Bi3RuMn2O9 in C2/m was studied in BEEF-vdW (remark: another spin order may be lower), where its magnetic moment equals 9.18 μB per formula unit. Within PBEsol+SOC, tetragonal Au2TiAl in P4/mmm is found to have a total magnetic moment per formula unit of 0.84 μB. Within PBE+D3, EuCdGeS4 in Ama2 (remark: in its own antiferromagnetic order) is found to have a magnetic moment per formula unit of 0.00 μB. Within r2SCAN, CrPd15Zn4 in P4/mmm is found to have a total magnetic moment per formula unit of 0.00 μB. Within r²SCAN+rVV10, tetragonal RbHg2PBr2 in P-4m2 is found to have a net moment per formula unit of 0.00 μB. hexagonal Y3N in P6_3/mmc was studied in r2SCAN (remark: the magnetic order is undecided), where its magnetic moment equals 1.79 μB/formula unit. CoMnV4O12 in C2/m was studied in r²SCAN+U (remark: the magnetic order is undecided), where its net moment per formula unit equals 2.00 μB. Within HSE06, tetragonal EuIn2Ir4Ge4 in I-42m (remark: other calculations of this phase find no net moment) is found to have a net moment of 7.00 μB/formula unit. VFe6Ge in P4/mmm was studied in r2SCAN, where its total moment μ_tot equals 0.00 μB per formula unit. rhombohedral Y3CrO6 in R-3 was studied in r²SCAN+U (remark: the magnetic order is undecided), where its total spin moment equals 3.0 μB/formula unit. HfTiSb in Pnma was studied in r2SCAN, where its net moment equals 0.00 μB/formula unit. Within DD-r²SCANH, cubic BaSrCrNbO6 in F-43m (remark: not the ground state) is found to have a magnetic moment of 3.0 μB per formula unit. orthorhombic Sr2LaSi4 in Immm was studied in r2SCAN, where its magnetic moment equals 0.00 μB per formula unit. tetragonal V2CO2 in I-4m2 was studied in LDA, where its total spin moment equals 0.47 μB per formula unit. (H3O)Na2(HF)2(HF2)F2 in C2/m was studied in r²SCAN+rVV10, where its magnetic moment equals 0.00 μB/formula unit. Within r²SCAN+D4, monoclinic NbOI2 in C2 is found to have a magnetic moment of 0.00 μB/formula unit. Within r²SCAN+rVV10, monoclinic KLiZnO2 in C2/m is found to have a total spin moment of 0.00 μB per formula unit. monoclinic Cs5SiBiAs2 in P2_1/m was studied in r2SCAN, where its net moment equals 0.00 μB/formula unit. LiIn2 in F-43m was studied in r2SCAN, where its magnetic moment per formula unit equals 0.00 μB. Within r2SCAN, orthorhombic Zr3S in Cmcm is found to have a magnetic moment of 0.00 μB/formula unit. rhombohedral YSCl in R-3m was studied in r2SCAN, where its magnetic moment per formula unit equals 0.00 μB. Within r2SCAN, cubic Sc31N32 in Pm-3m (remark: the magnetic order is undecided) is found to have a magnetic moment of 1.63 μB per formula unit. trigonal TlPt2S3 in P-3m1 was studied in HSE06, where its total magnetic moment per formula unit equals 0.00 μB. cubic Tm4NiIn in F-43m was studied in r2SCAN (remark: 4f moments left out), where its net moment m per formula unit equals 0.00 Bohr magnetons. Mg2Cu3Si in P63/mmc was studied in r2SCAN, where its total magnetic moment equals 0.00 μB per formula unit. orthorhombic Mn2CuAl in Pmmm was studied in r2SCAN (remark: another spin order may be lower), where its total spin moment equals 6.46 μB per formula unit. Within r2SCAN, tetragonal CePd2Ga2 in P4/nmm (remark: the magnetic order is undecided) is found to have a magnetic moment of 1.13 μB per formula unit. Within PBEsol, trigonal PdNi in P3m1 (remark: another spin order may be lower) is found to have a magnetic moment per formula unit of 1.00 μB. Within r²SCAN+U, monoclinic K3BaCe2O6 in C2/m is found to have a magnetic moment of 1.00 μB per formula unit. HfMnPtRh in F-43m was studied in r2SCAN (remark: another spin order may be lower), where its net magnetic moment equals 5.03 μB per formula unit. Mg7Zn3Ni5O15 in I4mm was studied in HSE06, where its total spin moment equals 0.00 μB per formula unit. triclinic MnInF6 in P-1 was studied in r²SCAN+U, where its total magnetic moment equals 4.0 μB/formula unit.